Simulation summary

Cr3Ir in Pm-3n; PET-MAD-S 1.6 (machine-learned potential); volume of the unit cell 98.41 Å³; number of atoms in the cell 8
HfSHBr in R3m; optPBE-vdW; conventional cell volume (hexagonal axes) 220.5 Å³; number of atoms in the cell 12; volume per atom 18.37 Å³
AsCu3S4 in P-43m; PET-MAD-S 1.6 (machine-learned potential); unit cell volume (Z = 1) 145.5 Å³
AuCu7In in Imm2; DFT-PBEsol; cell volume (18 atoms) 236.6 Å³
Au4P2Sr in R-3m; DFT-r2SCAN; cell volume (hexagonal axes) 420.8 Å³; number of atoms in the cell 21; volume per atom 20.04 Å³
Ca2ZnH3O3F3 in Cm; DFT-PBEsol; volume of the conventional unit cell 294.8 Å³; number of atoms in the cell 24; volume per atom 12.28 Å³
Cd4SSe2Te in Pm; PET-OMat-S+D3(BJ) (machine-learned potential); unit cell volume 233.4 Å³; number of formula units Z 1
CeK2Se4Sr in P2/m; r2SCAN+rVV10; volume of the unit cell 248.0 Å³; number of atoms in the cell 8; volume per atom 31.00 Å³
NbPbSn in Cc; PET-MAD-S 1.6 (machine-learned potential); conventional cell volume (Z = 8) 561.9 Å³
GaNi2Al in Fm-3m; MS2; conventional cell volume 188.9 Å³; number of atoms in the cell 16
Ba2SnPbO6 in Fm-3m; MS-PBEl; unit cell volume (40 atoms) 615.4 Å³
PtTl4 in Im-3m; DFT-r2SCAN; cell volume 292.2 Å³; number of atoms in the cell 10